VFeNiGe in F-43m by optB86b-vdW (remark: another spin order may be lower) → total magnetic moment 1.15 μB per formula unit
MgNi3C in Pm-3m by rVV10 → total magnetic moment 0.00 μB per formula unit